Simulation summary

In3Al2BP6 (P3m1)
functional: GFN1-xTB (tight binding)
unit cell volume (12 atoms): 269.6 Å³
volume per atom: 22.47 Å³

CdZn2STe2 (Imm2)
functional: r²SCAN
unit cell volume (Z = 2): 328.5 Å³
volume per atom: 27.38 Å³

BiCuO2 (P21/m)
functional: r²SCAN
unit cell volume: 129.1 Å³
number of atoms in the cell: 8

CsHg2Bi (Pnma)
functional: r²SCAN
unit cell volume: 584.3 Å³
number of formula units Z: 4

AcZrN2 (R-3m)
functional: r²SCAN
unit cell volume (hexagonal axes): 186.4 Å³
number of formula units Z: 3

Ge2SeTe (R-3m)
functional: PBE
unit cell volume (hexagonal axes): 298.3 Å³
number of formula units Z: 3

BaMnAlIn2 (P4/mmm)
functional: r²SCAN
unit cell volume: 124.2 Å³
number of atoms in the cell: 5

InP2S6 (R3)
functional: r2SCAN+rVV10
unit cell volume (hexagonal axes): 612.1 Å³
number of atoms in the cell: 27

Al4NPSb2 (R3m)
functional: PBEsol
unit cell volume (hexagonal axes, 24 atoms): 520.9 Å³
volume per atom: 21.71 Å³

Y4Hf3ZrBi4 (C2/m)
functional: PBEsol
unit cell volume: 609.1 Å³
number of formula units Z: 2

CaPbTe2 (P4/mmm)
functional: LDA
unit cell volume (Z = 1): 126.3 Å³

Hf4Ir7Co (C2/m)
functional: PBEsol
unit cell volume (24 atoms): 382.8 Å³

Zr2TaWN2 (P4mm)
functional: revPBE
unit cell volume: 90.41 Å³
number of formula units Z: 1
volume per atom: 15.07 Å³

PbZnSe2 (I4/mcm)
functional: LDA
unit cell volume: 360.5 Å³
number of formula units Z: 4

Li2Cu (R3m)
functional: rev-vdW-DF2
unit cell volume (hexagonal axes): 130.5 Å³
number of formula units Z: 3

Cu2CdSiS2Te2 (Fmm2)
functional: r²SCAN
unit cell volume (Z = 4): 745.5 Å³

Sr5CaIr4O18 (P1)
functional: r²SCAN
unit cell volume: 808.6 Å³
number of atoms in the cell: 56

InO (I4/mmm)
functional: r²SCAN
unit cell volume: 145.7 Å³
number of formula units Z: 4

CdZn2Te3 (Cc)
functional: r²SCAN
unit cell volume: 735.1 Å³
number of atoms in the cell: 24
volume per atom: 30.63 Å³

CoTe (I4/m)
functional: PBEsol
unit cell volume (Z = 8): 297.1 Å³
volume per atom: 18.57 Å³

Pb2AsNbO6 (Amm2)
functional: MACE-MPA-0 (machine-learned potential)
remark: doubtful: it relaxed to a cell whose proportions differ from the given one's by over 8%
unit cell volume (Z = 2): 314.8 Å³
volume per atom: 15.74 Å³

ZrSi3O8 (P-4m2)
functional: PBEsol
unit cell volume: 240.1 Å³
number of atoms in the cell: 12

MnPdTe2 (R3m)
functional: r2SCAN+rVV10
unit cell volume (hexagonal axes): 307.2 Å³
number of formula units Z: 3
volume per atom: 25.60 Å³

Zr2MoB6 (P6/mmm)
functional: SevenNet-0 (machine-learned potential)
unit cell volume (Z = 1): 88.28 Å³
volume per atom: 9.809 Å³